Calculated properties

When Bi4SeS5 [C2/m, No. 12] is calculated with r2SCAN+rVV10, the elastic constant (C44) is 33.8 GPa, the elastic constant (C55) is 12.8 GPa, the elastic constant (C66) is 18.5 GPa, the elastic constant (C15) is -5.3 GPa, the elastic constant (C25) is -9.9 GPa and the elastic constant (C35) is -13.6 GPa.
When mobile holes (h⁺) in thorium diarsenide [Pnma, No. 62] is calculated with HSE06+SOC, the Seebeck coefficient at 900 K (doping 1e+18 per cm³) is 35 μV/K, the Seebeck coefficient at 900 K (doping 1e+19 per cm³) is 37 μV/K, the Seebeck coefficient at 900 K (doping 1e+20 per cm³) is 58 μV/K and the Seebeck coefficient at 900 K (doping 1e+21 per cm³) is 62 μV/K.
When lanthanum pentaphosphate [Pmna, No. 53] is calculated with r2SCAN meta-GGA, the energy above hull is 0.0 meV/atom, the cohesive energy is 5.58 eV/atom and the density is 3.21 g/cm³.
We ran r2SCAN+U+rVV10 on MnAgKBr4 [P21/m, No. 11] and found that its mean Bader basin volume (K) is 22.4 Å³, its mean Bader basin volume (Ag) is 21.5 Å³, its mean Bader basin volume (Mn) is 14.1 Å³ and its mean Bader basin volume (Br) is 37.5 Å³.